Ga(OH)3 (R-3) by r2SCAN -> volume of the unit cell (hexagonal axes) 619.9 Å³, number of formula units Z 12, volume per atom 7.380 Å³
Hf2N2Po (P21/c) by r2SCAN -> unit-cell volume 189.7 Å³, number of atoms in the cell 10, volume per atom 18.97 Å³
Pt2NiCu9 (P4/mmm) by PW91 -> volume of the conventional unit cell (Z = 1) 149.4 Å³
Cu4Li3 (C2/m) by r2SCAN -> cell volume (14 atoms) 170.4 Å³
AuSb (P21/m) by PBEsol -> unit cell volume 87.38 Å³, number of atoms in the cell 4, volume per atom 21.85 Å³
BiSc2O2 (I4/mmm) by r2SCAN -> unit cell volume (Z = 2) 171.2 Å³
Si12C10SnGe (Amm2) by PBEsol -> volume of the conventional unit cell 567.0 Å³, number of atoms in the cell 48
BiNiO3 (P21/c) by r2SCAN -> cell volume V (80 atoms) 980.8 Å³